With r2SCAN meta-GGA, we obtain for TiAuZnGa in P-1 a volume of the unit cell of 62.52 Å³, a number of atoms in the cell of 4 and a volume per atom of 15.63 Å³. With r2SCAN meta-GGA, we obtain for CsTlI₂ in R3m a volume of the unit cell (hexagonal axes) of 608.6 Å³, a number of formula units Z of 3 and a volume per atom of 50.71 Å³. With r2SCAN meta-GGA, we obtain for Ba₆Y₂PtRu₃O₁₈ in P3m1 a volume of the unit cell (30 atoms) of 440.7 Å³. With r2SCAN meta-GGA, we obtain for Pd₂Pt₄Ge₃ in Amm2 a volume of the unit cell of 276.5 Å³ and a number of atoms in the cell of 18. With PBEsol+D3, we obtain for RbInO₂ in R-3m a volume of the unit cell (hexagonal axes) of 182.1 Å³ and a number of formula units Z of 3. Calculations on HgTi₂O₅ in Cmcm with r2SCAN meta-GGA yield a volume of the unit cell (Z = 4) of 407.4 Å³. Calculations on In₃AlSb₄ in Pmm2 with DFT (PBEsol) yield a volume of the unit cell of 264.9 Å³ and a number of formula units Z of 1. Calculations on K4CuSi2O7 in P-1 with r2SCAN+U yield a volume of the unit cell of 233.8 Å³, a number of formula units Z of 1 and a volume per atom of 16.70 Å³.